Computed values

| Crystal | Symmetry | Case | Theory | Remark | Result | measured |
|---|---|---|---|---|---|---|
| MgPt3(SO4)6 | #146 | - | DFT-r2SCAN | - | isochoric molar heat capacity at 50 K 99 J/(mol K); isochoric molar heat capacity at 100 K 235 J/(mol K); isochoric molar heat capacity at 200 K 418 J/(mol K); isochoric molar heat capacity at 298 K 541 J/(mol K); isochoric molar heat capacity at 600 K 724 J/(mol K); isochoric molar heat capacity at 1000 K 796 J/(mol K) | - |
| amorphous Si63Al37 oxynitride with 24% N | - | - | r2SCAN+rVV10 | a learned potential made the glass | phonon entropy at 300 K 1.53 k_B per atom; ZPE 102 meV/atom | - |
| Ba3Ge2Si | Pnma | - | DFT-r2SCAN | - | E_hull 73 meV/atom; cohesive energy per atom 3.67 eV per atom; density of states at the Fermi level 0.41 per eV per atom; bare electronic specific heat coefficient γ 5.76 mJ/(mol K²); density 4.82 g/cc | - |
| RbCaSb | #129 | - | r2SCAN+rVV10 | - | isochoric molar heat capacity at 50 K 40.8 J/(mol K); isochoric molar heat capacity at 100 K 60.6 J/(mol K); isochoric molar heat capacity at 200 K 70.5 J/(mol K); isochoric molar heat capacity at 298 K 72.9 J/(mol K); isochoric molar heat capacity at 600 K 74.4 J/(mol K); isochoric molar heat capacity at 1000 K 74.7 J/(mol K) | - |
| Si2OS3 | C2 | - | a learned potential, harmonic, at constant volume, without any electrons' part, on a structure that the potential relaxed and DFT didn't | - | lattice specific heat Cv at 298 K (harmonic phonons, ML potential) 112.2 J/(mol K) | - |
| ScNb5 | #65 | - | DFT-r2SCAN | - | E_hull 104 meV/atom; cohesive energy per atom 5.93 eV per atom; density of states at the Fermi level 1.22 per eV per atom; bare electronic specific heat coefficient γ 17.28 mJ/(mol K²); density 7.50 g/cc | - |
| In2AlN3 | #36 | - | DFT-r2SCAN | - | vibrational entropy S_vib at T = 50 K 7.8 J/(mol K); vibrational entropy S_vib at T = 100 K 28.2 J/(mol K); vibrational entropy S_vib at T = 200 K 70.8 J/(mol K); vibrational entropy S_vib at T = 298 K 108.6 J/(mol K); vibrational entropy S_vib at T = 600 K 195.6 J/(mol K); vibrational entropy S_vib at T = 1000 K 267.6 J/(mol K) | - |
| Sr2CaMg3 | #123 | - | DFT-r2SCAN | - | E_hull 38 meV/atom; cohesive energy per atom 1.86 eV per atom; density of states at the Fermi level 0.87 per eV per atom; bare electronic specific heat coefficient γ 12.30 mJ/(mol K²); density 2.27 g/cc | - |
| CoNi2Pt4Cu | #99 | - | DFT-r2SCAN | - | E_hull 6 meV/atom; cohesive energy per atom 5.23 eV per atom; density of states at the Fermi level 0.82 per eV per atom; bare electronic specific heat coefficient γ 15.52 mJ/(mol K²); density 15.96 g/cc; SOC-corrected formation energy -0.135 eV per atom | - |
| Y3Rh7Zn2 | #166 | - | DFT-r2SCAN | - | E_hull 10 meV/atom; cohesive energy per atom 5.13 eV per atom; density of states at the Fermi level 0.62 per eV per atom; bare electronic specific heat coefficient γ 17.5 mJ/(mol K²); density 9.10 g/cc | - |
| Sr6NiCu | P-31c | - | DFT-r2SCAN | - | E_hull 59 meV/atom; cohesive energy per atom 2.38 eV per atom; density of states at the Fermi level 0.60 per eV per atom; bare electronic specific heat coefficient γ 11.36 mJ/(mol K²); density 3.13 g/cc | - |
| ZnNi2IrO6 | R3 | - | r2SCAN+U | - | isochoric molar heat capacity at 50 K 24 J/(mol K); isochoric molar heat capacity at 100 K 72 J/(mol K); isochoric molar heat capacity at 200 K 150 J/(mol K); isochoric molar heat capacity at 298 K 191 J/(mol K); isochoric molar heat capacity at 600 K 232 J/(mol K); isochoric molar heat capacity at 1000 K 243 J/(mol K) | - |
| Ca2Pd3Ge2 | #12 | - | DFT-r2SCAN | - | E_hull 63 meV/atom; cohesive energy per atom 4.21 eV per atom; density of states at the Fermi level 0.26 per eV per atom; bare electronic specific heat coefficient γ 4.27 mJ/(mol K²); density 6.59 g/cc | - |
| BaSr2(PO4)2 | #166 | temperature: 300 | self-consistent phonons (a learned potential corrected by r2SCAN, on DFT's structure as the potential relaxed it when warm) | - | vibrational entropy at 300 K by SCPH in a potential corrected to r2SCAN 265 J/(mol K); SCPH stabilisation temperature with a machine-learned force field corrected to the r2SCAN level 0.0 K; lattice anharmonicity σ at 300 K (SCPH with an r²SCAN-corrected force field, zero-point effects omitted) 0.18 | - |
| CaAg9Bi2 | #166 | - | DFT-r2SCAN | - | E_hull 110 meV/atom; cohesive energy per atom 2.76 eV per atom; density of states at the Fermi level 0.32 per eV per atom; bare electronic specific heat coefficient γ 9.1 mJ/(mol K²); density 9.36 g/cc; SOC-corrected formation energy -0.046 eV per atom | - |
| La3RhPd | #2 | - | DFT-r2SCAN | - | E_hull 49 meV/atom; cohesive energy per atom 4.92 eV per atom; density of states at the Fermi level 0.89 per eV per atom; bare electronic specific heat coefficient γ 10.55 mJ/(mol K²); density 7.16 g/cc | - |
| ZrNiCuAl | F-43m | -0.75% biaxial strain in the (001) plane | PBEsol+DMFT | - | electronic specific heat coefficient Cel/T 4.400 mJ/(mol K²) | - |
| TaPd5Ag2 | #139 | - | DFT-r2SCAN | - | E_hull 0.0 meV/atom; cohesive energy per atom 4.58 eV per atom; density of states at the Fermi level 0.34 per eV per atom; bare electronic specific heat coefficient γ 6.48 mJ/(mol K²); density 12.32 g/cc; SOC-corrected formation energy -0.309 eV per atom | - |
| BaCo6As2 | #123 | biaxially strained by +2.4% in the (001) plane, cell otherwise fixed | PBEsol+DMFT | - | electronic specific heat coefficient Cel/T 170.10 mJ/(mol K²) | - |
| Th3Si2 | #127 | - | DFT-r2SCAN | - | E_hull 0.0 meV/atom; cohesive energy per atom 6.11 eV per atom; density of states at the Fermi level 0.81 per eV per atom; bare electronic specific heat coefficient γ 9.60 mJ/(mol K²); density 9.71 g/cc; SOC-corrected formation energy -0.694 eV per atom | density 9.8 g/cm³ (X-ray), formation enthalpy -284.9 kJ/mol (tetragonal, 298 K) |
| Ca3Rh6As5 | Pmmn | - | DFT-r2SCAN | - | E_hull 17 meV/atom; cohesive energy per atom 4.69 eV per atom; density of states at the Fermi level 0.55 per eV per atom; bare electronic specific heat coefficient γ 18.1 mJ/(mol K²); density 7.42 g/cc | - |
| Ba5SnCl5 | #12 | - | r2SCAN+rVV10 | - | E_hull 123 meV/atom; cohesive energy per atom 4.08 eV per atom; density of states at the Fermi level 0.29 per eV per atom; bare electronic specific heat coefficient γ 7.6 mJ/(mol K²); density 3.95 g/cc; SOC-corrected formation energy -2.158 eV per atom | - |
| Zr3VS3Se5 | #156 | - | PBEsol+DMFT | - | electronic specific heat coefficient Cel/T 13.75 mJ/(mol K²) | - |
| ZrGa2-type TiAl2 | - | biaxial ε∥ = -1%, (100) plane | PBEsol+DMFT | - | electronic specific heat coefficient Cel/T 3.378 mJ/(mol K²) | - |